Computed values

r²SCAN+rVV10 run on AlGdO3 perovskite finished: formation energy from the elements = -3.66 eV atom⁻¹ [experiment: formation enthalpy -1785 kJ/mol (perovskite, 298 K)]
DFT (r2SCAN) run on monoclinic Au2IrRuLa6 (P21/c, monoclinic) finished: formation energy from the elements = -0.64 eV atom⁻¹
DFT (r2SCAN) run on orthorhombic NbThB4 (Cmmm, orthorhombic) finished: formation energy from the elements = -0.66 eV atom⁻¹
vdW-DF-cx run on monoclinic ZrSe3 (P21/m, monoclinic) finished: formation energy from the elements = -1.10 eV atom⁻¹
DFT (r2SCAN) run on hexagonal GaZnSm (P63/mmc, hexagonal) finished: formation energy from the elements = -0.65 eV atom⁻¹
DFT (LDA) run on cubic Ge3As4 (I-43d, cubic) (remark: doubtful: it includes the strain energy of another functional's geometry) finished: formation energy from the elements = 0.20 eV atom⁻¹
optB86b-vdW run on orthorhombic PbB4O7 (Pmn21, orthorhombic) finished: formation energy from the elements = -2.39 eV atom⁻¹ [experiment: formation enthalpy -2.468 eV/atom (298 K)]
DFT (r2SCAN) run on tetragonal Al2Pt5Y (I4/mmm, tetragonal) finished: formation energy from the elements = -1.14 eV atom⁻¹